Computed values

Pb2B2O5 [#1], substitutional Tl on the Pb site, Wyckoff position 1a (0.57, 0.95, 0.86) by r2SCAN with HSE06 band edges -> number of unpaired electrons in the +1 charge state 0.00, number of unpaired electrons in the 0 charge state 1, number of unpaired electrons in the -1 charge state 0.00
CuKS [#62], S interstitial by r2SCAN+rVV10 with HSE06 band edges (remark: further charges may be stable) -> number of unpaired electrons in the 0 charge state 0.00, number of unpaired electrons in the -1 charge state 1, number of unpaired electrons in the -2 charge state 0.00
melilite-type dibarium magnesium disilicate, substitutional Al on the Si site by r2SCAN with HSE06 band edges (remark: further charges may be stable) -> number of unpaired electrons in the 0 charge state 1, number of unpaired electrons in the -1 charge state 0.00
Ga2GeSe [I-42d], Mg on Ga's site by r2SCAN with HSE06 band edges -> number of unpaired electrons in the 0 charge state 1, number of unpaired electrons in the -1 charge state 0.00
w-BN [P63mc], interstitial B by r2SCAN with HSE06 band edges (remark: further charges may be stable) -> number of unpaired electrons in the +3 charge state 0.00, number of unpaired electrons in the +2 charge state 1, number of unpaired electrons in the +1 charge state 0.00, number of unpaired electrons in the 0 charge state 1, number of unpaired electrons in the -1 charge state 0.00, number of unpaired electrons in the -2 charge state 1
BGO [#220], substitutional N on the O site by r2SCAN with HSE06 band edges -> number of unpaired electrons in the +1 charge state 2, number of unpaired electrons in the 0 charge state 1, number of unpaired electrons in the -1 charge state 0.00
SrBa2As4 [#43], substitutional Sn on the As site, on the 16b lattice site at 0.08, 0, 0.01 by r2SCAN+rVV10 with HSE06 band edges -> number of unpaired electrons in the +1 charge state 0.00, number of unpaired electrons in the 0 charge state 1, number of unpaired electrons in the -1 charge state 0.00
CdCu2SiSe3S [#8], substitutional vanadium on the Cu site by r2SCAN with HSE06 band edges -> number of unpaired electrons in the +2 charge state 2, number of unpaired electrons in the +1 charge state 3, number of unpaired electrons in the 0 charge state 4
ferroelectric LiNbO3 [R3c], Li on Nb's site by r2SCAN with HSE06 band edges -> number of unpaired electrons in the +1 charge state 1, number of unpaired electrons in the 0 charge state 0.00, number of unpaired electrons in the -4 charge state 0.00
PdCaP2O7 [#74], O interstitial by r2SCAN with HSE06 band edges (remark: further charges may be stable) -> number of unpaired electrons in the 0 charge state 2, number of unpaired electrons in the -1 charge state 3
beta-Ge3N4 [P63/m], N vacancy, site 6h at 0.33 0.3 0.25 by r2SCAN with HSE06 band edges -> number of unpaired electrons in the +1 charge state 0.00, number of unpaired electrons in the 0 charge state 1, number of unpaired electrons in the -1 charge state 0.00, number of unpaired electrons in the -2 charge state 1
triclinic dimagnesium diborate, Mg interstitial by r2SCAN with HSE06 band edges -> number of unpaired electrons in the +2 charge state 0.00, number of unpaired electrons in the +1 charge state 1, number of unpaired electrons in the 0 charge state 0.00
Mg5SeS4 [I4/mmm], N on S's site, site 4e at 0 0 0.3 by r2SCAN with HSE06 band edges -> number of unpaired electrons in the +1 charge state 0.00, number of unpaired electrons in the 0 charge state 1, number of unpaired electrons in the -1 charge state 0.00
Al2Ge2O7 [#15], substitutional Co on the Al site by r2SCAN with HSE06 band edges (remark: further charges may be stable) -> number of unpaired electrons in the +1 charge state 3, number of unpaired electrons in the 0 charge state 4, number of unpaired electrons in the -1 charge state 3
CoBO3 [#167], substitutional Si on the B site by r2SCAN with HSE06 band edges -> number of unpaired electrons in the +1 charge state 0.00, number of unpaired electrons in the 0 charge state 3
Ag6Mo10O33 [P-1], interstitial H by r2SCAN with HSE06 band edges (remark: further charges may be stable) -> number of unpaired electrons in the +1 charge state 0.00, number of unpaired electrons in the 0 charge state 1
scheelite-type strontium chromate(VI), O-site vacancy by r2SCAN with HSE06 band edges (remark: further charges may be stable) -> number of unpaired electrons in the +2 charge state 0.00, number of unpaired electrons in the +1 charge state 1
BeCd3Te4 [#215], Be interstitial by r2SCAN+rVV10 with HSE06 band edges -> number of unpaired electrons in the +2 charge state 0.00, number of unpaired electrons in the 0 charge state 0.00, number of unpaired electrons in the -1 charge state 1
CdMg4Se5 [#156], Se-site vacancy, Wyckoff position 1a (0, 0, 0.72) by r2SCAN+rVV10 with HSE06 band edges -> number of unpaired electrons in the +2 charge state 0.00, number of unpaired electrons in the 0 charge state 0.00, number of unpaired electrons in the -1 charge state 1, number of unpaired electrons in the -2 charge state 0.00
MgCdSe2 [P-4m2], interstitial Se by r2SCAN+rVV10 with HSE06 band edges -> number of unpaired electrons in the +1 charge state 1, number of unpaired electrons in the 0 charge state 0.00
Mg2SiO4 [P-3m1], interstitial Si by r2SCAN with HSE06 band edges (remark: further charges may be stable) -> number of unpaired electrons in the +4 charge state 0.00, number of unpaired electrons in the +2 charge state 0.00, number of unpaired electrons in the +1 charge state 1, number of unpaired electrons in the 0 charge state 0.00
anti-K2NiF4-type Ca4Sb2O, O-on-Sb antisite by r2SCAN+rVV10 with HSE06 band edges -> number of unpaired electrons in the +1 charge state 0.00, number of unpaired electrons in the 0 charge state 1, number of unpaired electrons in the -1 charge state 0.00
CaBi6V4O20 [P-1], F on O's site, site 2i at 0.25 0.19 0.76 by r2SCAN with HSE06 band edges -> number of unpaired electrons in the +1 charge state 0.00, number of unpaired electrons in the 0 charge state 1
double perovskite SmSr2SbO6, substitutional W on the Sb site by r2SCAN with HSE06 band edges (remark: further charges may be stable) -> number of unpaired electrons in the +1 charge state 0.00, number of unpaired electrons in the 0 charge state 1, number of unpaired electrons in the -1 charge state 2
beta-SrCN2 [R-3m], N vacancy by r2SCAN with HSE06 band edges -> number of unpaired electrons in the +1 charge state 0.00, number of unpaired electrons in the 0 charge state 1, number of unpaired electrons in the -1 charge state 2
tetragonal WCaSr2O6, substitutional La on the Ca site by r2SCAN with HSE06 band edges (remark: further charges may be stable; The perfect crystal gains by a distortion that a defect or a carrier set off in another calculation, so it is probably unstable at 0 K, and these numbers are for the undistorted form) -> number of unpaired electrons in the +2 charge state 1, number of unpaired electrons in the +1 charge state 0.00, number of unpaired electrons in the 0 charge state 1
SrIn2O4 [Pnma], N on O's site, site 4c at 0.29 0.25 0.83 by r2SCAN with HSE06 band edges -> number of unpaired electrons in the +1 charge state 2, number of unpaired electrons in the 0 charge state 1, number of unpaired electrons in the -1 charge state 0.00
clinopyroxene MgCaGe2O6, substitutional Sb on the Ge site by r2SCAN with HSE06 band edges -> number of unpaired electrons in the +1 charge state 0.00, number of unpaired electrons in the 0 charge state 1, number of unpaired electrons in the -1 charge state 0.00
BaHfSi3O9 [P-6c2], Nb on Hf's site by r2SCAN with HSE06 band edges -> number of unpaired electrons in the +1 charge state 0.00, number of unpaired electrons in the 0 charge state 1, number of unpaired electrons in the -1 charge state 2
AlGeO3 [P-31m], N on O's site by r2SCAN with HSE06 band edges -> number of unpaired electrons in the 0 charge state 1, number of unpaired electrons in the -1 charge state 0.00
BeZnSi2N4 [#82], substitutional Li on the Be site by r2SCAN with HSE06 band edges (remark: further charges may be stable) -> number of unpaired electrons in the 0 charge state 1, number of unpaired electrons in the -1 charge state 0.00
BaB2Se4 [#66], Ba-site vacancy by r2SCAN+rVV10 with HSE06 band edges -> number of unpaired electrons in the 0 charge state 0.00, number of unpaired electrons in the -1 charge state 1, number of unpaired electrons in the -2 charge state 0.00